Computed values

According to HSE06, Ag₂HgGeTeS₃ in Cm, #8 has a calculated least direct gap of 0.88 eV.
According to r2SCAN+U, Ba2CoGe2O7 in P-421m has an electron mass (in the ab plane) of 0.44 m_e and an electron mass (along c) of 0.45 m_e.
At the r2SCAN+rVV10 level, AsOF₃ in P1, #1 (remark: without LO-TO splitting) shows a top optical phonon of 905 cm⁻¹.
According to r2SCAN+rVV10, RbCdPuSe₃ in Cmcm, #63 has a largest spin moment within a sphere of 4.86 μB.
According to r²SCAN, NpPtPH in P3m1 has a site moments (Np) of 3.33 μB and a site moments (P) of -0.05 μB.
According to r2SCAN+rVV10, alpha-Mg₃Bi₂ has a mean on site force constant (Mg) of 51 N/m and a mean on site force constant (Bi) of 81 N/m.
According to DD-RSH-CAM, V on Si's site in Si2ON2 in Cmc21 has a transition level below conduction band (+1/0) of 6.57 eV, a transition level above valence band (0/-1) of 3.83 eV, a transition level below conduction band (0/-1) of 4.30 eV and a transition level above valence band (-1/-2) of 7.05 eV.
At the r2SCAN+rVV10 level, the (011̄2) μ-Ta₆Ni₇ surface shows a surface energy of 3.22 J/m².
At the r²SCAN level, La₂Pd₂Pt in Immm, #71 shows a colour CIELAB (L*) of 71, a colour CIELAB (a*) of 2, a colour CIELAB (b*) of 2 and a colour CIELAB (C*) of 3.
At the r2SCAN with HSE06 band edges level, a P vacancy defect (Vac(P)) in Ga₃AlP₄ in I4̄2m, #121 (remark: further charges may be stable) shows a zero phonon line (hole capture at charge 0) of 1.29 eV, a relaxation energy (hole capture at charge 0) of 0.43 eV, a mean phonon energy (hole capture at charge 0) of 22 meV, a lower bound on the Huang Rhys factor (hole capture at charge 0) of 19.2, a classical barrier to nonradiative capture (hole capture at charge 0) of 0.44 eV and an emission peak if radiative (hole capture at charge 0) of 0.87 eV.
At the r²SCAN level, BaCO3 in R3m shows a bulk over shear modulus of 2.01, a longitudinal sound speed of 4.21 km/s, a transverse sound speed of 2.30 km/s, a mean sound speed of 2.57 km/s, a Debye temperature of 310 K and a minimum lattice thermal conductivity of 0.81 W/(m K).
At the r2SCAN+rVV10 level, Y₆Al₃O₂ in I4/mmm, #139 shows a net moment of 0.00 μB per atom.
At the r²SCAN level, Li₂PtS₂ in Immm, #71 shows a distance to the next valence band of 1.66 eV.
According to HSE06, InVBr4 in C2/m has a sizes of the largest moments within atomic spheres (V) of 2.51 μB, a sizes of the largest moments within atomic spheres (In) of 0.29 μB and a sizes of the largest moments within atomic spheres (Br) of 0.13 μB.
According to r2SCAN+rVV10, Na₃InF₆ in P2₁/c, #14 has an energy of formation of -2.97 eV per atom.
At the r²SCAN level, IrSnSb in F-43m shows a shear modulus of 15 GPa and a Young's modulus of 45 GPa.
According to r²SCAN, Nb2Ru3Ge2 in R3m (at 300 K) has a frequency below which heat is carried in 100 nm grains (50%) of 114 cm-1 and a frequency below which heat is carried in 100 nm grains (90%) of 208 cm-1.
At the r2SCAN and r2SCAN+rVV10 level, γ-In₂Se₃ shows a static permittivity of 12.6. As measured, In2Se3 (phase not stated) has a static permittivity of 16.68.
According to r²SCAN, TiPdPt₂ in P4/mmm, #123 has a quadrupole coupling size (Pd) of 97.6 MHz and a highest NQR line (Pd) of 29.3 MHz.
At the r²SCAN level, Ba₃Sr₃Ca₂ in Immm, #71 shows a field gradient's asymmetry (Ca) of 0.39.
At the r2SCAN+U+rVV10 level, MnAl₂I₈ in C2/m, #12 shows an energy above hull of 0.0 meV/atom, a density of 4.32 g/cm³ and a formation energy with spin-orbit coupling of -0.752 eV/atom.
According to MACE-MPA-0+D3(BJ) (machine-learned potential), a 2D form of InAlCl₆ in C2, #5 (1L) has a cleavage energy of 0.20 J/m².
According to r²SCAN, Fe2Co4AlSi in R-3m has an interband ε2 (0.5 eV) of 21, an interband ε2 (0.75 eV) of 12, an interband ε2 (1 eV) of 4.3, an interband ε2 (1.25 eV) of 2.3, an interband ε2 (1.5 eV) of 5.2 and an interband ε2 (2 eV) of 33.
At the r²SCAN level, UFeAs₂ in P4/nmm, #129 (+1% uniaxial strain parallel to [100]) (remark: doubtful) shows a uniaxial stress, positive in tension of 0.841 GPa.